When BaSb2F12 (P-1) (at 300 K) is calculated with r²SCAN+rVV10, the wavenumber below which modes carry 50% of the heat in a polycrystal with 100 nm grains is 47 cm⁻¹ and the wavenumber below which modes carry 90% of the heat in a polycrystal with 100 nm grains is 275 cm⁻¹.
We ran sX-LDA on CaP3 (C2/m) and found that its calculated band gap E_g is 0.6 eV.